r²SCAN predicts that AgMgPt2O6 (space group Cmmm, no. 65) has an energy separation to the next valence band of the same spin of 0.74 eV.
r2SCAN+rVV10 gives Np2H2IBr3 (space group P3m1) an energy separation to the next valence band of the same spin of 0.00 eV and an energy distance to the opposite-spin VBM of 0.00 eV.
r2SCAN+rVV10 predicts that PtPuBr6 (space group C2/m, no. 12) has an energy separation to the next valence band of the same spin of 0.02 eV.
r2SCAN+rVV10 predicts that Fr2MnTiS4 (space group Fddd, no. 70) has an energy separation to the next valence band of the same spin of 0.08 eV.
r2SCAN+U predicts that Rb3VF6 (space group C2/m, no. 12) has an energy separation to the next valence band of the same spin of 0.00 eV.
r2SCAN+rVV10 predicts that Na2CeUSe4 (space group P2/m, no. 10) has an energy separation to the next valence band of the same spin of 0.00 eV.
r²SCAN gives CuVO3F (space group P-1, no. 2) an energy separation to the next valence band of the same spin of 0.03 eV.
r2SCAN+U gives RbAcMo2O7 (space group P4/mmm) an energy separation to the next valence band of the same spin of 0.00 eV.
r2SCAN+U predicts that FeSc(AsO4)2 (space group I-4m2, no. 119) has an energy separation to the next valence band of the same spin of 0.03 eV.
r²SCAN gives Sr2Pb2ErCu3O8 (space group P4/mmm, no. 123) an energy separation to the next valence band of the same spin of 0.00 eV.
r2SCAN+U predicts that Mn4CrF10 (space group R-3m, no. 166) has an energy separation to the next valence band of the same spin of 0.20 eV.
r²SCAN predicts that Sr2Cu(AsO4)2 (space group C2/m) has an energy separation to the next valence band of the same spin of 0.58 eV.
r2SCAN+rVV10 gives Ag2CuPuCl8 (space group P-1, no. 2) an energy separation to the next valence band of the same spin of 0.13 eV.
r²SCAN predicts that NaSrCuF6 (space group P312, no. 149) has an energy separation to the next valence band of the same spin of 0.00 eV.
r2SCAN+rVV10 predicts that Cs2Ag2PuTe4 (space group C2/m, no. 12) has an energy separation to the next valence band of the same spin of 0.09 eV.
r2SCAN+rVV10 gives K3FeSe3 (space group P21/c, no. 14) an energy separation to the next valence band of the same spin of 0.00 eV.